Simulation summary

MACE-MPA-0 (machine-learned potential) gives V2Fe [P-3m1] an elastic stiffness coefficient c44 of 77.60 GPa, a Poisson's ratio (Voigt–Reuss–Hill average) of 0.341, a longitudinal sound velocity vl (polycrystalline) of 6.734 km/s, a transverse wave speed cT in a polycrystalline solid of 3.311 km/s and an elastic Debye temperature θD of 478.7 K. r²SCAN+D4 gives Cu2Ca2Sr [P4/mbm] a density of states within about 0.4 eV of the Fermi energy of 0.677 states/eV per atom. r²SCAN+rVV10 gives P-6m2 InSe (0001)/P2_13 RuSi (100) an ideal work of separation (W_sep) of 0.78 J/m², a shortest interatomic distance across the interface of 2.47 Å and an interfacial dipole energy of -0.14 eV. r²SCAN with HSE06 band edges predicts that Ge on B's site in BN [F-43m] (in the growth that favours it most) (remark: further charges may be stable) has a midgap formation energy of 4.94 eV. PET-MAD-S 1.6 (machine-learned potential) gives Au3Ag2Zn [Cmmm] a bulk modulus B0 of 106 GPa. r²SCAN+rVV10 with HSE06 band edges gives the silver vacancy (V_Ag) in HgAg2GeTe2S2 [C2] (growth conditions most conducive to defect formation) a midgap formation energy of 0.28 eV. HSE06 + spin-orbit coupling gives the InxGa1−xAs (x = 0.125)/GaAs1−xPx (x = 0.375) heterojunction, (001) orientation, at the in-plane lattice constant of GaAs a CBO (GaAs0.625P0.375 − In0.125Ga0.875As) of 0.347 eV, a VBO (In0.125Ga0.875As − GaAs0.625P0.375) of 0.169 eV, a theoretical Eg(In0.125Ga0.875As) of 1.089 eV and a theoretical Eg(GaAs0.625P0.375) of 1.605 eV. r²SCAN+rVV10 shifted to the HSE06 gap gives Bi2Ba5O2 [C2/m] an index of refraction along b at a wavelength of 589 nm of 3.32, a refractive index at 589 nm at 37° to the c axis of 3.73 and a refractive index at 589 nm for light polarized at 52° to a of 4.21. r²SCAN+rVV10 with HSE06 band edges predicts that the 2D heterostructure PtTeS/PdS2 has a CBO (PtTeS − PdS2) of -1.06 eV. HSE06 + spin-orbit coupling predicts that BiSr3As [Pmmn] has an intrinsic Seebeck coefficient along the a axis at 600 K of -311 uV/K, an intrinsic Seebeck coefficient along the a axis at 900 K of -177 uV/K, an intrinsic c-axis thermopower at 600 K of -820 uV/K and an intrinsic c-axis thermopower at 900 K of -679 uV/K. DFT-r2SCAN gives PtRh5Ni6 [Immm] a ρλ along the worst axis of 7.02 ×10⁻¹⁶ Ω m² and a transport spin polarization of 23 %. r²SCAN+rVV10 predicts that As8Te9 [R-3m] has a −ε1/ε2 at 633 nm of 0.31, an absorptance averaged over the solar spectrum in the opaque limit of 26 %, a VLT (10 nm film) of 6 %, a spectral width of the hyperbolic regime of 0.00 eV and an absorptive part ε2 of the interband dielectric function averaged from 800 to 2500 nm of 62. DFT-r2SCAN predicts that the carbon–tin complex (C_O–Sn_Ga) in monoclinic Ga2O3 has a metastable E(4+/3+) - E_VBM of 0.80 eV, a metastable E(3+/2+) - E_VBM of 1.25 eV, a metastable E(2+/+) - E_VBM of 0.58 eV, a metastable E(+/0) - E_VBM of 2.15 eV and a metastable E(0/-) - E_VBM of 2.40 eV. DFT-r2SCAN gives Ga4Cu3NiLa2 [P-4m2] a DOS at EF of 0.72 per eV per atom. DFT-r2SCAN predicts that the 119Sn Mössbauer spectrum of Sn3Pt2RhY3 [P-62m] has a tin isomer shift referenced to SnO2 or CaSnO3 of 1.64 mm/s, a Sn quadrupole splitting of -0.38 mm/s, a Sn-site Vzz of 4.55 ×10²¹ V/m² and an asymmetry parameter of the electric field gradient at Sn of 0.30. DFT-r2SCAN predicts that Y5O7 [C2/m] has a volume of 13.7 Å³/atom.